{"formula": "InZnAsSe", "sg": "R3m, rhombohedral", "case": "germanium incorporated on the arsenic sublattice", "xc": "the study of a defect (r2SCAN+rVV10, along one configuration coordinate)", "defect Huang-Rhys factor S": 6.6, "room-temperature linewidth of the acceptor emission band [eV]": 0.21}